First-principles data

HgAl2Te4 (I-4)
functional: r²SCAN
ε_inf: 8.29

LiNbO2 (P63/mmc)
functional: r²SCAN
ε_inf: 8.26
frequency of the lowest-lying optical mode: 71 1/cm
highest zone-centre phonon wavenumber with the longitudinal-optical (LO) correction: 733 1/cm
frequency of Li vibrating in phase with its periodic images: 351 1/cm

rhombohedral SrSb2S4 (R-3m)
functional: r²SCAN
ε_inf: 9.70

trigonal thallium tungstate (Tl2WO4) (P-3m1)
functional: r²SCAN
ε_inf: 4.00
lowest Γ-point optical vibrational wavenumber: -72 1/cm
highest zone-centre phonon wavenumber with the longitudinal-optical (LO) correction: 944 1/cm

trigonal yttrium oxyselenide (Y2O2Se) (P-3m1)
functional: r²SCAN
ε_inf: 5.07
lowest Γ-point optical vibrational wavenumber: 139 1/cm
highest zone-centre phonon wavenumber with the longitudinal-optical (LO) correction: 572 1/cm

triclinic Ba3Hf3GeS10 (P-1)
functional: r²SCAN
ε_inf: 7.33

orthorhombic potassium tetrafluoroaluminate (KAlF4) (Pnma)
functional: r²SCAN
ε_inf: 1.80
frequency of the lowest-lying optical mode: 45 1/cm
highest zone-centre phonon wavenumber with the longitudinal-optical (LO) correction: 740 1/cm
Pekar factor 1/ε∞ − 1/ε_0: 0.356

monoclinic Bi2TiMoO8 (C2)
functional: HSE
ε_inf: 5.77
lowest Γ-point optical vibrational wavenumber: -47 1/cm
highest zone-centre phonon wavenumber with the longitudinal-optical (LO) correction: 886 1/cm